First-principles data

| crystal | space group | system | method | remark | result |
|---|---|---|---|---|---|
| CeAgTeS | R-3m, #166 | - | r²SCAN+rVV10 | - | mean electron mass 6.30 electron masses |
| LaZn2Al5 | Immm | - | r2SCAN | - | nearest neighbours (Zn–Al) 2.51 Å; nearest neighbours (La–Zn) 3.20 Å |
| Ag8InSbBi2 | P-4m2, #115 | superlattice with a 1 + 1 repeat | r2SCAN | - | energy of formation 0.1 eV per atom |
| Mg2MnSbO6 | P1, #1 | at a temperature of 600 K | r²SCAN+U | - | lattice thermal conductivity 5.4 W/(m K); isotopically pure lattice thermal conductivity 5.4 W/(m K); lattice thermal conductivity in 100 nm grains 4.1 W/(m K); lattice thermal diffusivity 1.5 mm²/s; isochoric heat capacity 3.59 MJ/(m³ K); heat capacity weighted anharmonic linewidth percent of frequency 2.8 |
| BaIr2Ge2 | I4/mmm | - | r2SCAN | - | elastic constant (C11) 192 GPa; elastic constant (C12) 68.6 GPa; elastic constant (C13) 52.0 GPa; elastic constant (C33) 69.6 GPa; elastic constant (C44) 49.0 GPa; elastic constant (C66) 83.1 GPa |
| RhPdCuGe | F-43m, #216 | - | r2SCAN | - | permittivity at 633 nm (ε1) -0.27; permittivity at 633 nm (ε2) 16 |
| BaCaPdO3 | C2/m, #12 | - | r²SCAN shifted to the HSE06 gap | - | refractive index at long wavelengths 2.22; electronic permittivity 4.93; refractive index at 589 nm 2.33; birefringence at long wavelengths 0.223; birefringence at 589 nm 0.296; onset of direct absorption at 1 per μm 3.00 eV |
| FrPmSe2 | R-3m, #166 | - | r²SCAN+rVV10 | - | mean electron mass 0.47 electron masses |
| Mg2CdS3 | Fdd2, #43 | sulfur monovacancy (VS), Wyckoff position 16b at (0.01, 0.08, 0.88) | DD-RSH-CAM | further charges may be stable | transition level above valence band (+2/0) 2.49 eV; transition level below conduction band (+2/0) 1.97 eV |
| C2/c YNbO4(010) on P42/mnm TiO2(100) | - | - | r²SCAN+rVV10 | - | work of separation 0.667 J/m²; shortest distance across 1.92 Å; interface dipole -0.436 eV |
| NdCoSi | P4/nmm, #129 | - | r2SCAN | - | states at the Fermi level 0.32 per eV per atom |
| InGa2N3 | Cmc2_1, #36 | gallium interstitial (Ga_i), Δμ from equilibrium with the host's decomposition products | r²SCAN with HSE06 band edges | - | formation energy with Fermi level at valence band top (charge +3) 1.58 eV; formation energy with Fermi level at valence band top (charge +1) 4.76 eV; formation energy with Fermi level at valence band top (charge 0) 6.91 eV |
| a-ZrO2/Cd3In interface | - | - | r²SCAN with HSE06 band edges | a learned potential made the glass; doubtful | hole barrier 3.996 eV |
| C5H7ClN2NiO4 | Pna2_1, #33 | - | r²SCAN+rVV10 | - | magnetisation 0.056 T |
| La2Ir4Ge3Si | C222, #21 | aluminum incorporated on the germanium sublattice (AlGe) (4-fold site), 1/9 substitution | r2SCAN | - | density of states within about 0.4 eV of the Fermi level 0.508 states/eV per atom |
| MgZnS2 | P3m1 | (11-20) surface, 7.8 Å film | HSE12 | doubtful: it includes the strain energy of another functional's geometry | surface energy 0.5 J/m² |
| Y3SbAs2 | Immm, #71 | - | r²SCAN+rVV10 | - | field gradient Vzz (Sb) -2.70 ×10²¹ V/m²; field gradient's asymmetry (Sb) 0.39; quadrupole coupling size (Sb) 35.5 MHz; highest NQR line (Sb) 10.4 MHz; field gradient Vzz (As) 1.69 ×10²¹ V/m²; field gradient's asymmetry (As) 0.24 |
| Nb3SBrCl6 | P3m1 | - | r²SCAN+rVV10 | - | energy of formation -1.6 eV per atom |
| Y5Zr3N8 | R-3m | - | r2SCAN | - | energy of formation -2.0 eV per atom |
| Ba2CaP2 | Ibam, #72 | - | r²SCAN+rVV10 | - | binding energy of a hydrogen-like acceptor 18.0 meV; orbital radius of a hydrogen-like acceptor 18.6 Å; binding energy of a hydrogen-like donor 14.1 meV; orbital radius of a hydrogen-like donor 24.2 Å; static permittivity that screens a point charge 21.6 |
| LuCoGe2 | Cmcm, #63 | - | r2SCAN | - | energy of formation -0.5 eV per atom |
| TaCo4Zn | F-43m | - | r2SCAN | - | states at Fermi level with spin-orbit coupling 1.06 per eV per atom; cohesive energy with spin-orbit coupling 4.62 eV/atom |
| (H3O)2SnCl6·8H2O | P2_1/c, #14 | - | r²SCAN+rVV10 | - | electron density of states mass 3.6 m_e; effective density of conduction states at 300 K 1.7e+20 per cm³; distance to the next conduction band 0.00 eV; hole mass 9.8 m_e; hole density of states mass 12 m_e; effective density of valence states at 300 K 1e+21 per cm³ |
| TlAuSnS3 | P2_1/m, #11 | - | r²SCAN+rVV10 | - | energy above hull 55 meV/atom; cohesive energy 3.52 eV/atom; density 6.72 g/cm³; formation energy with spin-orbit coupling -0.342 eV/atom |